Computed values

HSE06 + spin-orbit coupling predicts that holes in C10H8AgClN2 (C2/c) has a thermoelectric power (TEP) at 600 K with doping of 1e+18 per cubic centimetre of 747 μV K⁻¹, a thermoelectric power (TEP) at 600 K with doping of 1e+19 per cubic centimetre of 548 μV K⁻¹, a thermoelectric power (TEP) at 600 K with doping of 1e+20 per cubic centimetre of 349 μV K⁻¹ and a thermoelectric power (TEP) at 600 K with doping of 1e+21 per cubic centimetre of 143 μV K⁻¹.
HSE06 + spin-orbit coupling gives electrons as charge carriers in hexagonal delafossite ScCuO2 a thermoelectric power (TEP) at 600 K with doping of 1e+18 per cubic centimetre of -685 μV K⁻¹, a thermoelectric power (TEP) at 600 K with doping of 1e+19 per cubic centimetre of -488 μV K⁻¹, a thermoelectric power (TEP) at 600 K with doping of 1e+20 per cubic centimetre of -295 μV K⁻¹ and a thermoelectric power (TEP) at 600 K with doping of 1e+21 per cubic centimetre of -135 μV K⁻¹.
r²SCAN + spin-orbit coupling gives electrons in Na6Ge2S7 (C2/c) a thermoelectric power (TEP) at 600 K with doping of 1e+18 per cubic centimetre of -481 μV K⁻¹, a thermoelectric power (TEP) at 600 K with doping of 1e+19 per cubic centimetre of -285 μV K⁻¹ and a thermoelectric power (TEP) at 600 K with doping of 1e+20 per cubic centimetre of -111 μV K⁻¹.
r²SCAN + spin-orbit coupling predicts that electrons as charge carriers in monoclinic ScPdLaSe3 (P21/m, monoclinic) (remark: The undoped crystal's own electrons and holes change the coefficient by 10 μV/K or more up to 10²⁰ per cm³ at 300 K, up to 10²⁰ at 600 K and up to 10²⁰ at 900 K, and the second set's often at heavier doping and lower temperature too. Those values hang on the overlap, and on giving electrons and holes the same relaxation time. r2SCAN can close a real gap. HSE06 gives these bands a gap of 0.21 eV) has a thermoelectric power (TEP) at 600 K with doping of 1e+18 per cubic centimetre of -33 μV K⁻¹, a thermoelectric power (TEP) at 600 K with doping of 1e+19 per cubic centimetre of -41 μV K⁻¹, a thermoelectric power (TEP) at 600 K with doping of 1e+20 per cubic centimetre of -84 μV K⁻¹ and a thermoelectric power (TEP) at 600 K with doping of 1e+21 per cubic centimetre of -45 μV K⁻¹.
r²SCAN + spin-orbit coupling gives holes in ScInSe2 (R3m) (remark: The undoped crystal's own electrons and holes change the coefficient by 10 μV/K or more up to 10¹⁹ per cm³ at 300 K, up to 10¹⁹ at 600 K and up to 10²⁰ at 900 K, and the second set's often at heavier doping and lower temperature too. Those values, of which some even have their sign reversed, hang on the gap, and on giving electrons and holes the same relaxation time. r2SCAN usually makes a gap too narrow. HSE06 gives these bands a gap of 0.36 eV) a thermoelectric power (TEP) at 600 K with doping of 1e+18 per cubic centimetre of -3 μV K⁻¹, a thermoelectric power (TEP) at 600 K with doping of 1e+19 per cubic centimetre of 46 μV K⁻¹ and a thermoelectric power (TEP) at 600 K with doping of 1e+20 per cubic centimetre of 78 μV K⁻¹.
r²SCAN + spin-orbit coupling predicts that electrons as charge carriers in orthorhombic TaCu2TlS4 (Ama2, orthorhombic) has a thermoelectric power (TEP) at 600 K with doping of 1e+18 per cubic centimetre of -684 μV K⁻¹, a thermoelectric power (TEP) at 600 K with doping of 1e+19 per cubic centimetre of -486 μV K⁻¹, a thermoelectric power (TEP) at 600 K with doping of 1e+20 per cubic centimetre of -292 μV K⁻¹ and a thermoelectric power (TEP) at 600 K with doping of 1e+21 per cubic centimetre of -121 μV K⁻¹.
r²SCAN + spin-orbit coupling gives electrons in K3NO4 (Pnma) a thermoelectric power (TEP) at 600 K with doping of 1e+18 per cubic centimetre of -513 μV K⁻¹, a thermoelectric power (TEP) at 600 K with doping of 1e+19 per cubic centimetre of -317 μV K⁻¹ and a thermoelectric power (TEP) at 600 K with doping of 1e+20 per cubic centimetre of -139 μV K⁻¹.
HSE06 + spin-orbit coupling predicts that electrons as charge carriers in triclinic Sn2ZnBaF8 (P-1, triclinic) has a thermoelectric power (TEP) at 600 K with doping of 1e+18 per cubic centimetre of -710 μV K⁻¹, a thermoelectric power (TEP) at 600 K with doping of 1e+19 per cubic centimetre of -512 μV K⁻¹, a thermoelectric power (TEP) at 600 K with doping of 1e+20 per cubic centimetre of -318 μV K⁻¹ and a thermoelectric power (TEP) at 600 K with doping of 1e+21 per cubic centimetre of -148 μV K⁻¹.
r²SCAN + spin-orbit coupling gives holes in rhombohedral Ru3Hf2Sb2 (R3m, rhombohedral) (remark: The undoped crystal's own electrons and holes change the coefficient by 10 μV/K or more up to 10¹⁸ per cm³ at 600 K and up to 10¹⁹ at 900 K, and the second set's often at heavier doping and lower temperature too. Those values hang on the gap, and on giving electrons and holes the same relaxation time. HSE06 gives these bands a gap of 1.05 eV) a thermoelectric power (TEP) at 600 K with doping of 1e+18 per cubic centimetre of 519 μV K⁻¹, a thermoelectric power (TEP) at 600 K with doping of 1e+19 per cubic centimetre of 369 μV K⁻¹, a thermoelectric power (TEP) at 600 K with doping of 1e+20 per cubic centimetre of 188 μV K⁻¹ and a thermoelectric power (TEP) at 600 K with doping of 1e+21 per cubic centimetre of 63 μV K⁻¹.
r²SCAN + spin-orbit coupling predicts that electrons as charge carriers in 6H-ZnSe (P63mc, hexagonal) has a thermoelectric power (TEP) at 600 K with doping of 1e+18 per cubic centimetre of -321 μV K⁻¹, a thermoelectric power (TEP) at 600 K with doping of 1e+19 per cubic centimetre of -145 μV K⁻¹ and a thermoelectric power (TEP) at 600 K with doping of 1e+20 per cubic centimetre of -40 μV K⁻¹.
r²SCAN + spin-orbit coupling predicts that holes in monoclinic Pd2Ni2Ti2ZrAs4 (Pm, monoclinic) (remark: The undoped crystal's own electrons and holes change the coefficient by 10 μV/K or more up to 10²⁰ per cm³ at 300 K, up to 10²¹ at 600 K and up to 10²¹ at 900 K, and the second set's often at heavier doping and lower temperature too. Those values, of which some even have their sign reversed, hang on the overlap, and on giving electrons and holes the same relaxation time. r2SCAN can close a real gap. HSE06 gives these bands no gap) has a thermoelectric power (TEP) at 600 K with doping of 1e+18 per cubic centimetre of 1 μV K⁻¹, a thermoelectric power (TEP) at 600 K with doping of 1e+19 per cubic centimetre of 2 μV K⁻¹, a thermoelectric power (TEP) at 600 K with doping of 1e+20 per cubic centimetre of 9 μV K⁻¹ and a thermoelectric power (TEP) at 600 K with doping of 1e+21 per cubic centimetre of 45 μV K⁻¹.
r²SCAN + spin-orbit coupling predicts that electrons as charge carriers in monoclinic Ti6Li2O13 (C2/m, monoclinic) (remark: The electrons are so heavy that they may hop rather than move in bands, which the calculation assumes) has a thermoelectric power (TEP) at 600 K with doping of 1e+18 per cubic centimetre of -835 μV K⁻¹, a thermoelectric power (TEP) at 600 K with doping of 1e+19 per cubic centimetre of -637 μV K⁻¹, a thermoelectric power (TEP) at 600 K with doping of 1e+20 per cubic centimetre of -438 μV K⁻¹ and a thermoelectric power (TEP) at 600 K with doping of 1e+21 per cubic centimetre of -239 μV K⁻¹.